First-principles data

chalcopyrite ZnGeAs2 (I-42d) / PET-OMAD-S (machine-learned potential) / unit cell volume: 358.9 Å³ / number of atoms in the cell: 16
Mg$_2$HfPb (#123) / HSEsol / unit cell volume (Z = 1): 84.79 Å³
BaSr$_7$Au$_4$ (#156) / PBEsol / unit cell volume: 494.9 Å³ / number of atoms in the cell: 12 / volume per atom: 41.24 Å³
GdFeO₃ (Pnma) / PBEsol / unit cell volume: 224.0 Å³ / number of formula units Z: 4
KNaCd2Sb2 (P-3m1) / PET-OMAD-S (machine-learned potential) / cell volume V: 174.0 Å³ / number of formula units Z: 1
Cs$_2$BaPaSe$_4$ (#10) / r²SCAN+rVV10 / unit-cell volume: 294.5 Å³ / number of atoms in the cell: 8
AgCu$_8$ (#162) / PBEsol / unit-cell volume (Z = 1): 107.9 Å³ / volume per atom: 11.99 Å³
Hf$_4$Nb$_2$C$_3$N$_3$ (#6) / PET-OMat-S (machine-learned potential) / volume of the unit cell (Z = 1): 141.8 Å³ / volume per atom: 11.81 Å³